Simulation summary

C₁₂H₈CuIN₂ (P1̄) by r2SCAN+rVV10 shifted to the HSE06 gap => theoretical E_onset − E_g 0.30 eV, optical absorption edge at 10 μm⁻¹ (direct transitions only) 2.89 eV, optical absorption coefficient for vertical transitions at a wavelength of 589 nm 0.061 per μm, maximum theoretical PV efficiency for a 0.5-micrometer-thick absorber (direct absorption only) 15.0 %
K₄OsO₄ (I4/m) by r2SCAN shifted to the HSE06 gap => theoretical E_onset − E_g 0.02 eV, optical absorption coefficient for vertical transitions at a wavelength of 589 nm 0.00 per μm, maximum theoretical PV efficiency for a 0.5-micrometer-thick absorber (direct absorption only) 3.4 %
C₁₄H₁₂O₆S₃ (C2/c) by r2SCAN+rVV10 shifted to the HSE06 gap => theoretical E_onset − E_g 0.00 eV, optical absorption edge at 10 μm⁻¹ (direct transitions only) 2.57 eV, optical absorption coefficient for vertical transitions at a wavelength of 589 nm 0.00 per μm, maximum theoretical PV efficiency for a 0.5-micrometer-thick absorber (direct absorption only) 12.7 %
Bi4Ru6O19 (P1) by r2SCAN shifted to the HSE06 gap => theoretical E_onset − E_g 0.00 eV, optical absorption edge at 10 μm⁻¹ (direct transitions only) 0.95 eV, optical absorption coefficient for vertical transitions at a wavelength of 589 nm 33 per μm, maximum theoretical PV efficiency for a 0.5-micrometer-thick absorber (direct absorption only) 30.4 %
Ba₃Ge₂P₄ (C2/c) by r2SCAN+rVV10 shifted to the HSE06 gap => theoretical E_onset − E_g 0.38 eV, optical absorption edge at 10 μm⁻¹ (direct transitions only) 2.04 eV, optical absorption coefficient for vertical transitions at a wavelength of 589 nm 11 per μm, maximum theoretical PV efficiency for a 0.5-micrometer-thick absorber (direct absorption only) 21.5 %
RbKPdH2 (I4mm) by r2SCAN shifted to the HSE06 gap => theoretical E_onset − E_g 0.39 eV, optical absorption edge at 10 μm⁻¹ (direct transitions only) 2.10 eV, maximum theoretical PV efficiency for a 0.5-micrometer-thick absorber (direct absorption only) 17.0 %
K₂TlInTe₄ (I4̄2m) by r2SCAN+rVV10 shifted to the HSE06 gap => theoretical E_onset − E_g 0.84 eV, optical absorption edge at 10 μm⁻¹ (direct transitions only) 2.13 eV, optical absorption coefficient for vertical transitions at a wavelength of 589 nm 8.0 per μm, maximum theoretical PV efficiency for a 0.5-micrometer-thick absorber (direct absorption only) 12.4 %
Fe₂VO₃(PO₄) (Cm) by r2SCAN+U shifted to the HSE06 gap => theoretical E_onset − E_g 0.36 eV, optical absorption edge at 10 μm⁻¹ (direct transitions only) 2.92 eV, optical absorption coefficient for vertical transitions at a wavelength of 589 nm 2.1 per μm, maximum theoretical PV efficiency for a 0.5-micrometer-thick absorber (direct absorption only) 17.2 %